Task: estimate the r2SCAN meta-GGA result for CrB-type HfAl in Cmcm.
Answer: second-order elastic constant C44 72.4 GPa, second-order elastic constant C55 136 GPa and second-order elastic constant C66 75.8 GPa

Q: What does r2SCAN+rVV10 give for Sr₄As₃ in Pbam?
A: The second-order elastic constant C11 is 72.6 GPa, the second-order elastic constant C12 is 20.9 GPa, the second-order elastic constant C13 is 24.0 GPa, the second-order elastic constant C22 is 55.3 GPa, the second-order elastic constant C23 is 27.4 GPa and the second-order elastic constant C33 is 82.4 GPa.

Q: What does r2SCAN+rVV10 give for C₉H₁₃N₅S₂ in P-1?
A: The second-order elastic constant C45 is 1.6 GPa, the second-order elastic constant C46 is 2.6 GPa and the second-order elastic constant C56 is 0.5 GPa.

Q: What does r2SCAN meta-GGA give for BaCuPdF₆ in C2?
A: The second-order elastic constant C11 is 83.2 GPa, the second-order elastic constant C12 is 48.7 GPa, the second-order elastic constant C13 is 51.5 GPa, the second-order elastic constant C22 is 78.4 GPa, the second-order elastic constant C23 is 46.1 GPa and the second-order elastic constant C33 is 68.3 GPa.

Q: What does r2SCAN meta-GGA give for cervantite (antimony(III,V) oxide)?
A: The second-order elastic constant C11 is 210 GPa, the second-order elastic constant C12 is 71.4 GPa, the second-order elastic constant C13 is 37.8 GPa, the second-order elastic constant C22 is 178 GPa, the second-order elastic constant C23 is 59.8 GPa and the second-order elastic constant C33 is 233 GPa.

Task: estimate the r2SCAN meta-GGA result for Ca2Fe2P2N in C2/m.
Answer: second-order elastic constant C11 166 GPa, second-order elastic constant C12 36.2 GPa, second-order elastic constant C13 36.4 GPa, second-order elastic constant C22 158 GPa, second-order elastic constant C23 51.9 GPa and second-order elastic constant C33 118 GPa

Task: estimate the r2SCAN meta-GGA result for CrHf₃Se₆ in R-3.
Answer: second-order elastic constant C15 5.0 GPa

Task: estimate the r2SCAN meta-GGA result for La₂PtCuSi₄ in Amm2.
Answer: second-order elastic constant C11 186 GPa, second-order elastic constant C12 66.3 GPa, second-order elastic constant C13 80.1 GPa, second-order elastic constant C22 166 GPa, second-order elastic constant C23 78.3 GPa and second-order elastic constant C33 196 GPa

Q: What does r2SCAN meta-GGA give for Ba₂AgAl₃ in Cm?
A: The second-order elastic constant C11 is 54.5 GPa, the second-order elastic constant C12 is 32.5 GPa, the second-order elastic constant C13 is 22.4 GPa, the second-order elastic constant C22 is 72.1 GPa, the second-order elastic constant C23 is 12.1 GPa and the second-order elastic constant C33 is 48.7 GPa.

Task: estimate the r2SCAN meta-GGA result for cadmium selenate (CdSeO₄) in Pmn2₁.
Answer: second-order elastic constant C44 37.2 GPa, second-order elastic constant C55 20.7 GPa and second-order elastic constant C66 19.6 GPa

Q: What does r2SCAN+U and HSE06 give for ordered Sr₀.₅Ca₁.₅MnO₄ in P4mm?
A: The second-order elastic constant C11 is 299 GPa, the second-order elastic constant C12 is 73.9 GPa, the second-order elastic constant C13 is 85.5 GPa, the second-order elastic constant C33 is 286 GPa, the second-order elastic constant C44 is 83.7 GPa and the second-order elastic constant C66 is 93.4 GPa.

Task: estimate the r2SCAN meta-GGA result for MgGa₂GeN₄ in I-42m.
Answer: second-order elastic constant C11 266 GPa, second-order elastic constant C12 132 GPa, second-order elastic constant C13 147 GPa, second-order elastic constant C33 242 GPa, second-order elastic constant C44 152 GPa and second-order elastic constant C66 138 GPa

Task: estimate the r2SCAN meta-GGA result for Y2Fe2In in Cmmm.
Answer: second-order elastic constant C44 37.8 GPa, second-order elastic constant C55 54.1 GPa and second-order elastic constant C66 57.3 GPa

Task: estimate the r2SCAN meta-GGA result for CaYPd in C2/m.
Answer: second-order elastic constant C44 10.5 GPa, second-order elastic constant C55 12.8 GPa, second-order elastic constant C66 15.0 GPa, second-order elastic constant C15 -8.8 GPa, second-order elastic constant C25 2.5 GPa and second-order elastic constant C35 -0.2 GPa

Q: What does r2SCAN+U give for Sr₃CoRuO₆ in C2/c?
A: The second-order elastic constant C11 is 200 GPa, the second-order elastic constant C12 is 81.3 GPa, the second-order elastic constant C13 is 75.0 GPa, the second-order elastic constant C22 is 201 GPa, the second-order elastic constant C23 is 76.5 GPa and the second-order elastic constant C33 is 161 GPa.

Task: estimate the r2SCAN+rVV10 result for C10H12Br10S8 in P-1.
Answer: second-order elastic constant C24 0.1 GPa, second-order elastic constant C25 0.4 GPa, second-order elastic constant C26 1.6 GPa, second-order elastic constant C34 -1.4 GPa, second-order elastic constant C35 -1.4 GPa and second-order elastic constant C36 -0.8 GPa